Calculated properties

Within SevenNet-l3i5 (machine-learned potential), ordered In0.4Ga0.6Sb (No. 160) is found to have a unit cell volume (hexagonal axes, 30 atoms) of 979.9 Å³ and a volume per atom of 32.66 Å³.

rocksalt NiO was studied in SevenNet-l3i5 (machine-learned potential) (remark: not the ground state), where its unit cell volume equals 75.33 Å³ and its number of atoms in the cell equals 8.

Within HSE06+D3(BJ), ordered Hf0.5Ti0.5SSe (No. 164) is found to have a unit cell volume (6 atoms) of 124.1 Å³.

Within GGA-PBEsol, CuLi2RbS2 (No. 187) is found to have a unit cell volume of 116.9 Å³, a number of atoms in the cell of 6 and a volume per atom of 19.48 Å³.

Ni4AgSb (C2/m) was studied in GGA-PBEsol, where its unit cell volume (Z = 2) equals 153.9 Å³ and its volume per atom equals 12.83 Å³.

CaC2-type C2La was studied in PET-OMAD-S (machine-learned potential), where its unit cell volume equals 99.41 Å³ and its number of formula units Z equals 2.

CoCr3O8Zn2 (No. 12) was studied in PBE+U, where its unit cell volume (Z = 2) equals 296.0 Å³ and its volume per atom equals 10.57 Å³.

Within r²SCAN, A15 Mo3Pt (No. 223) is found to have a unit cell volume (Z = 2) of 124.2 Å³.